DFT results

With PBEsol, we obtain for alpha-LiNbWO₆ a threshold energy for strong absorption (10 per micrometer) of 3.188 eV, a reflectance R at λ = 589 nm of 21.53 %, a refractive index at 589 nm of 2.731, an extinction coefficient k at 589 nm of 0.000, a refractive index at 193 nm of 1.510 and an extinction coefficient k at 193 nm of 0.895.

With HSE06, we obtain for MgTe (F-43m) a threshold energy for strong absorption (10 per micrometer) of 4.279 eV, a reflectance R at λ = 589 nm of 16.31 %, a refractive index at 589 nm of 2.355, an extinction coefficient k at 589 nm of 0.000, a refractive index at 193 nm of 2.033 and an extinction coefficient k at 193 nm of 1.638.

Calculations on triclinic BeAg₂GeTe₃S (P1) with PBEsol yield a threshold energy for strong absorption (10 per micrometer) of 1.196 eV, a reflectance R at λ = 589 nm of 28.86 %, a refractive index at 589 nm of 2.998, an extinction coefficient k at 589 nm of 0.934, a refractive index at 193 nm of 1.572 and an extinction coefficient k at 193 nm of 2.010.

With HSE06, we obtain for tetragonal K₂Na₂PoTe (P4mm) ((1,1) superlattice) a threshold energy for strong absorption (10 per micrometer) of 3.451 eV, a reflectance R at λ = 589 nm of 15.19 %, a refractive index at 589 nm of 2.277, an extinction coefficient k at 589 nm of 0.001, a refractive index at 193 nm of 1.468 and an extinction coefficient k at 193 nm of 1.656.

With LDA, we obtain for monoclinic TlZnI₃ (thallium zinc iodide) (C2/m) a threshold energy for strong absorption (10 per micrometer) of 2.908 eV, a reflectance R at λ = 589 nm of 22.91 %, a refractive index at 589 nm of 2.836, an extinction coefficient k at 589 nm of 0.000, a refractive index at 193 nm of 1.711 and an extinction coefficient k at 193 nm of 1.643.

With HSE06, we obtain for trigonal HfZrSi₂C₄ (P3m1) (biaxially strained by +4.5% in the (0001) plane) a threshold energy for strong absorption (10 per micrometer) of 1.903 eV, a reflectance R at λ = 589 nm of 38.90 %, a refractive index at 589 nm of 3.834, an extinction coefficient k at 589 nm of 1.315, a refractive index at 193 nm of 2.624 and an extinction coefficient k at 193 nm of 2.590.

Calculations on rhombohedral LaAlO₃ (+4.5% [0001]/[112̄0] shear strain) with SCAN yield a threshold energy for strong absorption (10 per micrometer) of 5.481 eV, a reflectance R at λ = 589 nm of 12.71 %, a refractive index at 589 nm of 2.108, an extinction coefficient k at 589 nm of 0.000, a refractive index at 193 nm of 2.602 and an extinction coefficient k at 193 nm of 0.893. When unstrained LaAlO3 (R-3c) is measured, the refractive index is 2 (single crystal, at 611 nm).

With HSE06, we obtain for La2ScAlO6 (I4/m) a threshold energy for strong absorption (10 per micrometer) of 6.638 eV, a reflectance R at λ = 589 nm of 11.72 %, a refractive index at 589 nm of 2.041, an extinction coefficient k at 589 nm of 0.000, a refractive index at 193 nm of 2.679 and an extinction coefficient k at 193 nm of 0.090.

With PBEsol, we obtain for tetragonal KSrSb (potassium strontium antimonide) (P4/nmm) (keeping the KCaSb lattice) a threshold energy for strong absorption (10 per micrometer) of 2.015 eV, a reflectance R at λ = 589 nm of 31.95 %, a refractive index at 589 nm of 3.497, an extinction coefficient k at 589 nm of 0.577, a refractive index at 193 nm of 0.872 and an extinction coefficient k at 193 nm of 1.023.

Calculations on tetragonal KNaLi₂Se₂ (potassium sodium lithium selenide) (P4mm) with HSE06 yield a threshold energy for strong absorption (10 per micrometer) of 4.240 eV, a reflectance R at λ = 589 nm of 12.28 %, a refractive index at 589 nm of 2.079, an extinction coefficient k at 589 nm of 0.000, a refractive index at 193 nm of 2.155 and an extinction coefficient k at 193 nm of 1.228.

With GW (G₀W₀@HSE06), we obtain for trigonal Al₃B₃N₃SbP₂ (P31m) a threshold energy for strong absorption (10 per micrometer) of 3.707 eV, a reflectance R at λ = 589 nm of 22.78 %, a refractive index at 589 nm of 2.825, an extinction coefficient k at 589 nm of 0.041, a refractive index at 193 nm of 2.630 and an extinction coefficient k at 193 nm of 1.798.

With SCAN, we obtain for triclinic CaTi₂O₅ (calcium titanium oxide) (P1̄) a threshold energy for strong absorption (10 per micrometer) of 3.598 eV, a reflectance R at λ = 589 nm of 16.39 %, a refractive index at 589 nm of 2.360, an extinction coefficient k at 589 nm of 0.000, a refractive index at 193 nm of 2.108 and an extinction coefficient k at 193 nm of 1.254.